First-principles data

crystal, symmetry, theory, result
TlInP2Se6, P-1, r2SCAN0, unit-cell volume (20 atoms) 562.6 Å³; volume per atom 28.13 Å³
Cu4Al, P-3m1, r²SCAN, unit-cell volume 121.6 Å³; number of formula units Z 2
Lu2YCu, P4/mmm, r²SCAN, unit-cell volume 101.2 Å³; number of formula units Z 1
ordered Sr0.5Ca0.5SnO3, P4/mmm, PBEsol, unit-cell volume 132.2 Å³; number of atoms in the cell 10; volume per atom 13.22 Å³